TaNb3Mn8 (#1) by r2SCAN → Ta 5d partial density of states at the Fermi level per eV per Ta atom 0.76, Nb 4d partial density of states at the Fermi level per eV per Nb atom 0.86, Mn 3d partial density of states at the Fermi level per eV per Mn atom 0.64
TaNbZn (#65) by r2SCAN → Ta 5d partial density of states at the Fermi level per eV per Ta atom 0.47, Nb 4d partial density of states at the Fermi level per eV per Nb atom 0.88, Zn 3d partial density of states at the Fermi level per eV per Zn atom 0.014
BaAuAs2 (#63) by r²SCAN+rVV10 → Ba 5d partial density of states at the Fermi level per eV per Ba atom 0.17, Au 5d partial density of states at the Fermi level per eV per Au atom 0.18, As 4s partial density of states at the Fermi level per eV per As atom 0.036, As 4p partial density of states at the Fermi level per eV per As atom 0.48
Y4N3 (#139) by r2SCAN → Y 4d partial density of states at the Fermi level per eV per Y atom 0.46, N 2p partial density of states at the Fermi level per eV per N atom 0.048
Ca2RhPtP2 (#26) by r2SCAN → Ca 3d partial density of states at the Fermi level per eV per Ca atom 0.30, Rh 4d partial density of states at the Fermi level per eV per Rh atom 1.22, Pt 5d partial density of states at the Fermi level per eV per Pt atom 0.38, P 3p partial density of states at the Fermi level per eV per P atom 0.72
Y2Ni3PtSi4 (#115) by r2SCAN → Y 4d partial density of states at the Fermi level per eV per Y atom 0.52, Ni 3d partial density of states at the Fermi level per eV per Ni atom 0.39, Pt 5d partial density of states at the Fermi level per eV per Pt atom 0.35, Si 3p partial density of states at the Fermi level per eV per Si atom 0.26
TiCuAu2 (#47) by r2SCAN → Ti 3d partial density of states at the Fermi level per eV per Ti atom 0.88, Cu 3d partial density of states at the Fermi level per eV per Cu atom 0.072, Au 5d partial density of states at the Fermi level per eV per Au atom 0.078
BaNiGe3 (Cmcm) by r2SCAN → Ba 5d partial density of states at the Fermi level per eV per Ba atom 0.21, Ni 3d partial density of states at the Fermi level per eV per Ni atom 0.53, Ge 4s partial density of states at the Fermi level per eV per Ge atom 0.047, Ge 4p partial density of states at the Fermi level per eV per Ge atom 0.36
Zr6NbBi2 (#189) by r2SCAN → Zr 4d partial density of states at the Fermi level per eV per Zr atom 0.90, Nb 4d partial density of states at the Fermi level per eV per Nb atom 0.67, Bi 6s partial density of states at the Fermi level per eV per Bi atom 0.006, Bi 6p partial density of states at the Fermi level per eV per Bi atom 0.11
KCuPaS4 (#11) by r2SCAN → Cu 3d partial density of states at the Fermi level per eV per Cu atom 0.10, Pa 6d partial density of states at the Fermi level per eV per Pa atom 0.025, Pa 5f partial density of states at the Fermi level per eV per Pa atom 0.22, S 3p partial density of states at the Fermi level per eV per S atom 0.097
HfRhSn (#216) by r2SCAN → Hf 5d partial density of states at the Fermi level per eV per Hf atom 1.68, Rh 4d partial density of states at the Fermi level per eV per Rh atom 0.74, Sn 5s partial density of states at the Fermi level per eV per Sn atom 0.017, Sn 5p partial density of states at the Fermi level per eV per Sn atom 0.95
Bi2AsP (#160) by r²SCAN+rVV10 → Bi 6s partial density of states at the Fermi level per eV per Bi atom 0.021, Bi 6p partial density of states at the Fermi level per eV per Bi atom 0.056, As 4s partial density of states at the Fermi level per eV per As atom 0.015, As 4p partial density of states at the Fermi level per eV per As atom 0.099, P 3p partial density of states at the Fermi level per eV per P atom 0.12
YPt2Si2 (#69) by r2SCAN → Y 4d partial density of states at the Fermi level per eV per Y atom 0.51, Pt 5d partial density of states at the Fermi level per eV per Pt atom 0.28, Si 3p partial density of states at the Fermi level per eV per Si atom 0.27
ScMgIn2 (#63) by r2SCAN → Sc 3d partial density of states at the Fermi level per eV per Sc atom 0.70, In 5s partial density of states at the Fermi level per eV per In atom 0.032, In 5p partial density of states at the Fermi level per eV per In atom 0.22
HfTaMn4 (#187) by r2SCAN → Hf 5d partial density of states at the Fermi level per eV per Hf atom 0.43, Ta 5d partial density of states at the Fermi level per eV per Ta atom 0.56, Mn 3d partial density of states at the Fermi level per eV per Mn atom 0.38
Ca3Rh4Ga4 (I-43m) by r2SCAN → Ca 3d partial density of states at the Fermi level per eV per Ca atom 0.17, Rh 4d partial density of states at the Fermi level per eV per Rh atom 0.29, Ga 4s partial density of states at the Fermi level per eV per Ga atom 0.029, Ga 4p partial density of states at the Fermi level per eV per Ga atom 0.31
Ni3Au2Al2 (#166) by r2SCAN → Ni 3d partial density of states at the Fermi level per eV per Ni atom 0.57, Au 5d partial density of states at the Fermi level per eV per Au atom 0.12, Al 3p partial density of states at the Fermi level per eV per Al atom 0.36
Pt9AgGa2 (#123) by r2SCAN → Pt 5d partial density of states at the Fermi level per eV per Pt atom 0.99, Ag 4d partial density of states at the Fermi level per eV per Ag atom 0.27, Ga 4s partial density of states at the Fermi level per eV per Ga atom 0.23, Ga 4p partial density of states at the Fermi level per eV per Ga atom 0.14
Sc4ZnC2Bi (#187) by r2SCAN → Sc 3d partial density of states at the Fermi level per eV per Sc atom 0.62, Zn 3d partial density of states at the Fermi level per eV per Zn atom 0.008, C 2p partial density of states at the Fermi level per eV per C atom 0.035, Bi 6s partial density of states at the Fermi level per eV per Bi atom 0.014, Bi 6p partial density of states at the Fermi level per eV per Bi atom 0.26
La4Ru2Ag5 (#10) by r2SCAN → La 5d partial density of states at the Fermi level per eV per La atom 0.65, La 4f partial density of states at the Fermi level per eV per La atom 0.064, Ru 4d partial density of states at the Fermi level per eV per Ru atom 0.57, Ag 4d partial density of states at the Fermi level per eV per Ag atom 0.041
Cu3GaGe (#59) by r2SCAN → Cu 3d partial density of states at the Fermi level per eV per Cu atom 0.091, Ga 4s partial density of states at the Fermi level per eV per Ga atom 0.11, Ga 4p partial density of states at the Fermi level per eV per Ga atom 0.33, Ge 4s partial density of states at the Fermi level per eV per Ge atom 0.097, Ge 4p partial density of states at the Fermi level per eV per Ge atom 0.34
MnPd4Bi (#12) by r2SCAN → Mn 3d partial density of states at the Fermi level per eV per Mn atom 0.22, Pd 4d partial density of states at the Fermi level per eV per Pd atom 0.35, Bi 6s partial density of states at the Fermi level per eV per Bi atom 0.081, Bi 6p partial density of states at the Fermi level per eV per Bi atom 0.60
TiNb2B6 (P6/mmm) by r2SCAN → Ti 3d partial density of states at the Fermi level per eV per Ti atom 0.59, Nb 4d partial density of states at the Fermi level per eV per Nb atom 0.54, B 2p partial density of states at the Fermi level per eV per B atom 0.069
Ca3MgAu2 (#71) by r2SCAN → Ca 3d partial density of states at the Fermi level per eV per Ca atom 0.54, Au 5d partial density of states at the Fermi level per eV per Au atom 0.031
MnNi4Sn (#12) by r2SCAN → Mn 3d partial density of states at the Fermi level per eV per Mn atom 0.28, Ni 3d partial density of states at the Fermi level per eV per Ni atom 0.52, Sn 5s partial density of states at the Fermi level per eV per Sn atom 0.047, Sn 5p partial density of states at the Fermi level per eV per Sn atom 0.24
Y5Ta2O12 (#12) by r2SCAN → Y 4d partial density of states at the Fermi level per eV per Y atom 0.008, Ta 5d partial density of states at the Fermi level per eV per Ta atom 0.42, O 2p partial density of states at the Fermi level per eV per O atom 0.023
CrIrO4 (I41md) by r²SCAN+U → Cr 3d partial density of states at the Fermi level per eV per Cr atom 0.32, Ir 5d partial density of states at the Fermi level per eV per Ir atom 0.70, O 2p partial density of states at the Fermi level per eV per O atom 0.24
CaZn2Ga6 (#123) by r2SCAN → Ca 3d partial density of states at the Fermi level per eV per Ca atom 0.47, Zn 3d partial density of states at the Fermi level per eV per Zn atom 0.011, Ga 4s partial density of states at the Fermi level per eV per Ga atom 0.13, Ga 4p partial density of states at the Fermi level per eV per Ga atom 0.34
CoPd2 (Pnma) by r2SCAN → Co 3d partial density of states at the Fermi level per eV per Co atom 0.73, Pd 4d partial density of states at the Fermi level per eV per Pd atom 0.37
Remeika phase Nd3Co4Sn13 (#223) by r2SCAN → Nd 5d partial density of states at the Fermi level per eV per Nd atom 0.40, Co 3d partial density of states at the Fermi level per eV per Co atom 0.47, Sn 5s partial density of states at the Fermi level per eV per Sn atom 0.041, Sn 5p partial density of states at the Fermi level per eV per Sn atom 0.24
Ra4LuMn3O12 (R-3m) by r²SCAN+U → Ra 6d partial density of states at the Fermi level per eV per Ra atom 0.042, Lu 5d partial density of states at the Fermi level per eV per Lu atom 0.038, Lu 4f partial density of states at the Fermi level per eV per Lu atom 0.18, Mn 3d partial density of states at the Fermi level per eV per Mn atom 0.52, O 2p partial density of states at the Fermi level per eV per O atom 0.65
CaScOsO6 (#163) by r2SCAN → Ca 3d partial density of states at the Fermi level per eV per Ca atom 0.074, Sc 3d partial density of states at the Fermi level per eV per Sc atom 0.079, Os 5d partial density of states at the Fermi level per eV per Os atom 1.34, O 2p partial density of states at the Fermi level per eV per O atom 0.22